First-principles data

Q: What does r²SCAN+rVV10 give for K3Sm2YSe6 in C2/m (remark: 4f levels left out)?
A: The energy above the convex hull is 1 meV/atom and the crystallographic density Dx is 4.64 g cm⁻³.

Task: estimate the r²SCAN+rVV10 result for SrCaNI in R3m.
Answer: energy above the convex hull 14 meV/atom, cohesive energy per atom 3.98 eV atom⁻¹, crystallographic density Dx 4.56 g cm⁻³ and E_form (SOC) -1.367 eV atom⁻¹

Q: What does DFT (r2SCAN) give for Gd3LuV4O16 in C222?
A: The energy above the convex hull is 3 meV/atom, the cohesive energy per atom is 6.60 eV atom⁻¹ and the crystallographic density Dx is 5.67 g cm⁻³.

Q: What does DFT (r2SCAN) give for Y(TeO3)Cl in Pnma?
A: The energy above the convex hull is 0.0 meV/atom, the cohesive energy per atom is 5.04 eV atom⁻¹, the crystallographic density Dx is 4.24 g cm⁻³ and the E_form (SOC) is -2.333 eV atom⁻¹.

Task: estimate the r²SCAN+U result for Rb4NaPu3O12 in C2/m.
Answer: energy above the convex hull 0.0 meV/atom and crystallographic density Dx 6.63 g cm⁻³

Q: What does DFT (r2SCAN) give for NaNbO3 in Pna21?
A: The energy above the convex hull is 0.0 meV/atom, the cohesive energy per atom is 5.95 eV atom⁻¹ and the crystallographic density Dx is 4.60 g cm⁻³.
As measured, NaNbO3 (lueshite, Pbcm) has a density of 4.44 g/cm³.

Task: estimate the r²SCAN+rVV10 result for TlAgTcBr6 in P312.
Answer: energy above the convex hull 64 meV/atom, cohesive energy per atom 2.94 eV atom⁻¹, crystallographic density Dx 5.15 g cm⁻³ and E_form (SOC) -0.582 eV atom⁻¹

Q: What does r²SCAN+U give for lithiophilite (LiMnPO4)?
A: The energy above the convex hull is 0.0 meV/atom and the crystallographic density Dx is 3.46 g cm⁻³.
Measurements on it find a density of 3.5 g/cm³ (lithiophilite).